Simulation summary

Formula; Space group; Method; ρ_ph(300 K) along the best-conducting direction (r2SCAN, SOC-corrected where applicable) [micro-ohm cm]
YSc2Ti3B12; #183; r2SCAN meta-GGA; 10.03
YZr2N3; #139; r2SCAN meta-GGA; 21.05
YGa3; #194; r2SCAN meta-GGA; 11.02
niobium indium carbide MAX phase; -; r2SCAN meta-GGA; 19.94